Simulation summary

According to r2SCAN, hexagonal Sr3TcH7 (P6_3/mmc) has an occupation n_4d per Tc atom of 6.8, an occupied Tc 4d band centre relative to the VBM of -1.00 eV, an occupation n_1s per H atom of 1.4 and an occupied H 1s band centre relative to the VBM of -3.75 eV.
At the r2SCAN level, Ag2AuZn (I4/mmm) shows an occupation n_4d per Ag atom of 9.9, a DOS-weighted average of E − EF over occupied Ag 4d states of -4.87 eV, an occupation n_5d per Au atom of 9.8, a DOS-weighted average of E − EF over occupied Au 5d states of -4.86 eV, an occupation n_3d per Zn atom of 10 and a DOS-weighted average of E − EF over occupied Zn 3d states of -7.86 eV.
According to r2SCAN+U, 2H-AgCoO2 (P6_3/mmc) has an occupation n_4d per Ag atom of 9.7, an occupied Ag 4d band centre relative to the VBM of -3.44 eV, an occupation n_3d per Co atom of 7.2, an occupied Co 3d band centre relative to the VBM of -2.19 eV, an occupation n_2p per O atom of 5.0 and an occupied O 2p band centre relative to the VBM of -3.87 eV.
At the r2SCAN level, Sc2MgPt4Al (P4/mmm) shows an occupation n_3d per Sc atom of 1.9, a DOS-weighted average of E − EF over occupied Sc 3d states of -3.21 eV, an occupation n_5d per Pt atom of 9.1, a DOS-weighted average of E − EF over occupied Pt 5d states of -3.85 eV, an occupation n_3p per Al atom of 2.4 and a DOS-weighted average of E − EF over occupied Al 3p states of -4.07 eV.
According to r2SCAN+rVV10, triclinic C28H24Co2N6O12 (P-1) has an occupation n_2p per C atom of 2.5, an occupied C 2p band centre relative to the VBM of -5.73 eV, an occupation n_2p per O atom of 4.8 and an occupied O 2p band centre relative to the VBM of -4.11 eV.
According to r2SCAN, orthorhombic La2NCl2F (Ibam) has an occupation n_3p per Cl atom of 5.5, an occupied Cl 3p band centre relative to the VBM of -3.16 eV, an occupation n_2p per F atom of 5.5 and an occupied F 2p band centre relative to the VBM of -5.35 eV.
At the r2SCAN level, tetragonal Sr2Pd4AuSn3 (P-4m2) shows an occupation n_4d per Pd atom of 9.4, a DOS-weighted average of E − EF over occupied Pd 4d states of -3.11 eV, an occupation n_5d per Au atom of 9.8, a DOS-weighted average of E − EF over occupied Au 5d states of -4.28 eV, an occupation n_5s per Sn atom of 1.5 and a DOS-weighted average of E − EF over occupied Sn 5s states of -7.56 eV.
At the r2SCAN+rVV10 level, orthorhombic La2CuSnSe5 (Cmc2_1) shows an occupation n_5d per La atom of 1.8, an occupation n_4f per La atom of 0.2, a DOS-weighted average of E − EF over occupied La 4f states of -2.07 eV, an occupation n_3d per Cu atom of 9.7, a DOS-weighted average of E − EF over occupied Cu 3d states of -2.21 eV and an occupation n_5s per Sn atom of 1.7.
At the r2SCAN+U level, orthorhombic Rb2NaPuBr5 (Cmc2_1) shows an occupation n_4p per Rb atom of 6.0, an occupied Rb 4p band centre relative to the VBM of -12.91 eV, an occupation n_6d per Pu atom of 1.1, an occupied Pu 6d band centre relative to the VBM of -5.31 eV, an occupation n_5f per Pu atom of 6.0 and an occupied Pu 5f band centre relative to the VBM of -0.40 eV.
At the r2SCAN level, hexagonal Mo4ZnGaC2 (P-6m2) shows an occupation n_4p per Ga atom of 2.1, a DOS-weighted average of E − EF over occupied Ga 4p states of -3.72 eV, an occupation n_2p per C atom of 3.1 and a DOS-weighted average of E − EF over occupied C 2p states of -5.74 eV.
At the r2SCAN+rVV10 level, SrGaBi2 (P4/nmm) shows an occupation n_4s per Ga atom of 1.4, a DOS-weighted average of E − EF over occupied Ga 4s states of -5.83 eV, an occupation n_4p per Ga atom of 1.9, an occupation n_6s per Bi atom of 1.8, a DOS-weighted average of E − EF over occupied Bi 6s states of -10.87 eV and an occupation n_6p per Bi atom of 3.6.
According to r2SCAN+U, monoclinic MgCrSi2O6 (C2/c) has an occupation n_3d per Cr atom of 4.4, an occupied Cr 3d band centre relative to the VBM of -2.14 eV, an occupation n_3p per Si atom of 0.9, an occupied Si 3p band centre relative to the VBM of -7.93 eV, an occupation n_2p per O atom of 5.2 and an occupied O 2p band centre relative to the VBM of -6.20 eV.